When TiSSe [P-3m1] is calculated with rev-vdW-DF2, the conventional cell volume (Z = 4) is 245.8 Å³.

We ran DFT (r2SCAN) on Ba$_{2}$HfTcO$_{6}$ [P4/mmm] and found that its volume of the unit cell is 138.7 Å³ and its number of formula units Z is 1.

When D03-ordered Fe$_{3}$Co is calculated with DFT (r2SCAN), the conventional cell volume is 182.9 Å³ and the number of atoms in the cell is 16.

When anticotunnite dimagnesium silicide is calculated with DFT-PBEsol, the volume of the conventional unit cell is 232.9 Å³, the number of formula units Z is 4 and the volume per atom is 19.40 Å³.

We ran r2SCAN+rVV10 on NaLiGeS$_{3}$ [Cm] and found that its unit cell volume is 547.0 Å³ and its number of atoms in the cell is 24.

When RbCuS [P6$_{3}$/mmc] is calculated with DFT (r2SCAN), the cell volume V is 139.7 Å³ and the number of atoms in the cell is 6.

When YScGa$_{2}$N$_{4}$ [R3m] is calculated with PET-MAD-S 1.6 (machine-learned potential), the cell volume (hexagonal axes) is 266.6 Å³ and the number of atoms in the cell is 24.

When CaNbVO6 [Cm] is calculated with DFT (r2SCAN), the unit cell volume is 233.8 Å³, the number of atoms in the cell is 18 and the volume per atom is 12.99 Å³.

We ran DFT-PBEsol on RuCo$_{2}$Ni$_{2}$Si$_{10}$ [R3m] and found that its unit cell volume (hexagonal axes) is 588.9 Å³, its number of formula units Z is 3 and its volume per atom is 13.09 Å³.

We ran MACE-MPA-0 (machine-learned potential) on SrCa$_{2}$Te$_{3}$ [Immm] and found that its volume of the conventional unit cell (Z = 2) is 414.5 Å³.

When Y$_{3}$Nb$_{2}$Al$_{9}$ [Immm] is calculated with DFT (r2SCAN), the unit cell volume is 553.0 Å³ and the number of formula units Z is 2.

We ran HSEsol on TlMg$_{3}$Zn$_{8}$Te$_{12}$ [P1] and found that its unit cell volume (Z = 2) is 1445 Å³.

We ran r2SCAN+rVV10 on AgPSe [Pnma] and found that its conventional cell volume is 268.2 Å³, its number of formula units Z is 4 and its volume per atom is 22.35 Å³.

When AlPO$_{2}$S$_{2}$ [P1] is calculated with WC, the volume of the conventional unit cell is 110.6 Å³ and the number of formula units Z is 1.

When Cd$_{2}$ZnTe$_{3}$ [Immm] is calculated with SevenNet-0 (machine-learned potential), the volume of the unit cell (12 atoms) is 327.1 Å³.

We ran EAM (force field) on FePtPdNi [P2/m] and found that its unit cell volume (4 atoms) is 51.29 Å³ and its volume per atom is 12.82 Å³.

When Ca$_{15}$CdIn$_{31}$AlO$_{64}$ [R3m] is calculated with DFT (r2SCAN), the unit cell volume (hexagonal axes, Z = 3) is 4754 Å³.

When GaAsHI [P3m1] is calculated with r2SCAN+rVV10, the conventional cell volume is 98.08 Å³, the number of formula units Z is 1 and the volume per atom is 24.52 Å³.

When Cu$_{2}$TaCo$_{3}$ [Cm] is calculated with DFT-PBEsol, the cell volume V is 283.0 Å³, the number of atoms in the cell is 24 and the volume per atom is 11.79 Å³.

When Al$_{5}$Ga$_{2}$N$_{7}$ [R3m] is calculated with PET-OMat-S (machine-learned potential), the conventional cell volume (hexagonal axes) is 460.5 Å³, the number of formula units Z is 3 and the volume per atom is 10.96 Å³.

We ran vdW-DF-cx on molybdenum diphosphide (MoP$_{2}$) [C2/m] and found that its volume of the unit cell (12 atoms) is 175.3 Å³.

We ran r2SCAN+rVV10 on LaAlI [P$\bar{3}$m1] and found that its unit-cell volume (Z = 2) is 200.9 Å³.

When thallium gallium ditelluride (TlGaTe$_{2}$) [I4/mcm] is calculated with hybrid DFT (HSE06), the volume of the conventional unit cell is 508.0 Å³ and the number of formula units Z is 4.

We ran DFT (r2SCAN) on Gd$_{2}$ThP$_{3}$ [Immm] and found that its cell volume V is 290.9 Å³ and its number of atoms in the cell is 12.

When calcium magnesium silicide (CaMgSi) [F$\bar{4}$3m] is calculated with DFT (r2SCAN), the volume of the conventional unit cell (12 atoms) is 305.4 Å³ and the volume per atom is 25.45 Å³.

When LaNi$_{2}$BO$_{6}$ [R32] is calculated with MACE-MPA-0 (machine-learned potential) (remark: doubtful: it relaxed to a cell whose proportions differ from the given one's by over 8%), the unit cell volume (hexagonal axes) is 331.5 Å³ and the number of atoms in the cell is 30.

When Pd$_{6}$Au$_{2}$CdAg$_{3}$ [I4mm] is calculated with r2SCAN+rVV10, the conventional cell volume is 382.3 Å³ and the number of formula units Z is 2.

When KIBr [C2/m] is calculated with r2SCAN+rVV10, the unit cell volume is 477.0 Å³ and the number of formula units Z is 4.

When LaNi12B6 [Cmc21] is calculated with rVV10, the cell volume V is 802.6 Å³ and the number of atoms in the cell is 76.

When Hf$_{3}$Ni$_{4}$Sb$_{4}$ [I$\bar{4}$2m] is calculated with DFT (r2SCAN), the unit cell volume (22 atoms) is 435.4 Å³.

We ran DFT (r2SCAN) on HfZr2Al [I4/mmm] and found that its conventional cell volume (Z = 2) is 167.5 Å³.

We ran DFT (r2SCAN) on K2AuCl4 [P4/mmm] and found that its cell volume is 207.0 Å³, its number of atoms in the cell is 7 and its volume per atom is 29.58 Å³.